Computed values

When Cs4InNbBr12 [R-3m] is calculated with DFT-PBE, the volume of the conventional unit cell (hexagonal axes) is 2175 Å³, the number of formula units Z is 3 and the volume per atom is 40.27 Å³.
When rutile SnO2 [P42/mnm] is calculated with LAK, the volume of the conventional unit cell is 74.34 Å³ and the number of formula units Z is 2.
We ran optB88-vdW on ordered Cd0.25Zn0.75Se [I-42m] and found that its volume of the conventional unit cell is 404.9 Å³ and its number of atoms in the cell is 16.
When LiCaCu2Cl6 [P-1] is calculated with r2SCAN+U, the volume of the conventional unit cell (Z = 2) is 456.8 Å³.
When RhPt [P4/mmm] is calculated with DFT (LDA), the volume of the conventional unit cell is 28.00 Å³, the number of formula units Z is 1 and the volume per atom is 14.00 Å³.
We ran PET-OMAD-S (machine-learned potential) on In3Al2As4Sb [Cm] and found that its volume of the conventional unit cell (20 atoms) is 544.0 Å³.
We ran DFT (r2SCAN) on IrPd2Ag [R-3m] and found that its volume of the conventional unit cell (hexagonal axes, Z = 3) is 181.8 Å³.
We ran MACE-MPA-0 (machine-learned potential) on Zr3SiO8 [Cmmm] and found that its volume of the conventional unit cell (Z = 2) is 284.3 Å³.
When NaV2O5 [Pmmn] is calculated with DFT (r2SCAN), the volume of the conventional unit cell is 193.3 Å³ and the number of atoms in the cell is 16.
When CuO [Fm-3m] is calculated with SevenNet-l3i5 (machine-learned potential), the volume of the conventional unit cell is 76.06 Å³ and the number of atoms in the cell is 8.
We ran DFT (r2SCAN) on Cu3PS2Se2 [Fmm2] and found that its volume of the conventional unit cell (32 atoms) is 598.7 Å³.
When BaAg2SnSi [I4mm] is calculated with DFT-PBEsol, the volume of the conventional unit cell is 233.9 Å³, the number of atoms in the cell is 10 and the volume per atom is 23.39 Å³.
When ordered Si0.5Ge0.5C [Cm] is calculated with DFT (r2SCAN), the volume of the conventional unit cell is 355.1 Å³, the number of atoms in the cell is 32 and the volume per atom is 11.10 Å³.
When MoTaC2 [P63/mmc] is calculated with rev-vdW-DF2, the volume of the conventional unit cell (8 atoms) is 88.04 Å³.
When W4Mo5 [I4/mmm] is calculated with DFT (r2SCAN), the volume of the conventional unit cell is 283.5 Å³ and the number of atoms in the cell is 18.
We ran DFT (r2SCAN) on Mn6SbO12 [R-3] and found that its volume of the conventional unit cell (hexagonal axes, 114 atoms) is 1188 Å³.